{"compound": "Hf4O", "space_group": "Pm-3m", "method": "PBEsol", "E_f [eV atom⁻¹]": -1.10}
{"compound": "Sr2Ca", "space_group": "Cmcm", "method": "r2SCAN", "E_f [eV atom⁻¹]": -0.01}
{"compound": "CaNiSn", "space_group": "P4/nmm", "method": "r2SCAN+rVV10", "E_f [eV atom⁻¹]": -0.50}
{"compound": "Ga2Al2N3Sb", "space_group": "Cmm2", "method": "MS-PBEl", "remark": "doubtful: it includes the strain energy of another functional's geometry", "E_f [eV atom⁻¹]": -0.14}
{"compound": "In3NP2", "space_group": "P3m1", "method": "PET-OMat-S (machine-learned potential)", "E_f [eV atom⁻¹]": 0.00}
{"compound": "Ca2NiO3Br", "space_group": "P4/nmm", "method": "HSE06+D3(BJ)", "E_f [eV atom⁻¹]": -2.27}
{"compound": "rock-salt YN", "space_group": "Fm-3m", "lab value": "formation enthalpy = -71 kcal/mol (298 K)", "method": "PBE0", "E_f [eV atom⁻¹]": -1.82}
{"compound": "LiPtF6", "space_group": "R-3", "method": "HSE06", "remark": "doubtful: it includes the strain energy of another functional's geometry", "E_f [eV atom⁻¹]": -1.53}
{"compound": "BaZn3O4", "space_group": "Pmc21", "method": "r2SCAN", "E_f [eV atom⁻¹]": -1.86}
{"compound": "Mg2TiB6", "space_group": "P6/mmm", "method": "r2SCAN", "E_f [eV atom⁻¹]": -0.47}
{"compound": "MgGa7", "space_group": "Fm-3m", "method": "r2SCAN", "E_f [eV atom⁻¹]": 0.05}
{"compound": "Y4PdZn", "space_group": "F-43m", "method": "r2SCAN", "E_f [eV atom⁻¹]": -0.43}